First-principles data

At the r²SCAN level, CrFe12Ge3 (chromium iron germanide) in Pm-3m, No. 221 shows a magnetic moment of 1.7 μB/atom.
At the r²SCAN level, KBa2Al2F11 (potassium barium aluminum fluoride) in I4/mmm, No. 139 shows a distance to the next valence band of 0.00 eV.
According to r2SCAN+U, Y2CoTiO6 (yttrium cobalt titanium oxide) in P21/c, No. 14 (absolute temperature 300 K) has a lattice thermal conductivity (a) of 4.9 W/(m K), a lattice thermal conductivity (b) of 4.8 W/(m K) and a lattice thermal conductivity (c) of 4.4 W/(m K).
According to r²SCAN, intermetallic Ti4NbRh5 in P4/mmm, No. 123 has a log moment slope with log volume of 3.94 and a hydrostatic bulk modulus of 207 GPa.
At the r²SCAN level, the 155Gd Mössbauer spectrum of Gd2O5C in Ama2, No. 40 shows an isomer shift against a source in SmPd3 (Gd) of 0.56 mm/s, a quadrupole coupling (Gd) of -3.08 mm/s, a field gradient Vzz (Gd) of -7.00 ×10²¹ V/m² and a field gradient's asymmetry (Gd) of 0.33.
According to r²SCAN, intermetallic Sr2CaAg3Sn4 in P-4m2, No. 115 has an absorption of a small sphere in water (400 to 700 nm) of 24 μm²/μm³ and an absorption of a small sphere in water (700 to 1350 nm) of 5.2 μm²/μm³.
At the r2SCAN with HSE06 band edges level, crystalline Ru on amorphous Al2O3 with 7 O/nm² between them (remark: a learned potential made the glass; doubtful) shows a hole barrier of 2.60 eV.
At the r2SCAN with spin–orbit coupling level, Li2S2O6·2H2O in Pnma shows a r2SCAN gap with the coupling of 6.32 eV.
According to r²SCAN, intermetallic Eu3Ga2 in C2/c, No. 15 has an electrons per atom (filled shells, Eu 5d) of 1.5, a band centre from the Fermi level (filled shells, Eu 5d) of -1.70 eV, an electrons per atom (filled shells, Eu 4f) of 6.8, a band centre from the Fermi level (filled shells, Eu 4f) of -0.46 eV, an electrons per atom (filled shells, Ga 4s) of 1.1 and a band centre from the Fermi level (filled shells, Ga 4s) of -5.91 eV.
At the mBEEF level, Cs3SO4H in P-43m, No. 215 shows a volume of 25 Å³/atom.
According to MACE-MPA-0 (machine-learned potential), In4PAs2Sb in R3m, No. 160 has an elastic constant C44 of 16.31 GPa, a Poisson's ratio (Hill average) of 0.329, a Vickers hardness (empirical estimate) of 2.911 GPa, a longitudinal speed of sound in a polycrystal of 3.819 km/s, a transverse speed of sound in a polycrystal of 1.926 km/s and an elastic Debye temperature of 205.9 K.
At the r2SCAN+rVV10 level, WC (11-20)/Fe2O3 (01-12) shows a shortest distance across of 1.96 Å and an interface dipole of 0.222 eV.
At the HSE level, CuNi4S8 in F-43m shows a calculated gap of one spin of 1.09 eV.
According to r²SCAN, AgScSnS3 in Pnma has a field gradient Vzz (Sn) of -16.0 ×10²¹ V/m² and a field gradient's asymmetry (Sn) of 0.30.
At the r²SCAN level, a neutral V_S center in MgHgS2 (magnesium mercury sulfide) in P3m1, No. 156 (Wyckoff position 1a at (0, 0, 0.63), S-rich limit) shows a unrelaxed formation energy of 2.98 eV and a change of net moment of 0.0 μB.
According to r²SCAN, intermetallic TaMnIr2 in P4/mmm, No. 123 has a largest atomic moment of 3.47 μB, a magnetisation of 0.00 T, a size of the spin polarisation at Fermi level of 0.00 % and a lead of parallel spins over the best other order of -66 meV per magnetic atom.